Task: estimate the r²SCAN result for TlRu₂P₄O₁₄ in P1̄, triclinic.
Answer: hole effective mass at 3° from [111̄] 1.7 mₑ, hole effective mass at 19° from [11̄1̄] 12 mₑ and hole effective mass at 28° from [111] 28 mₑ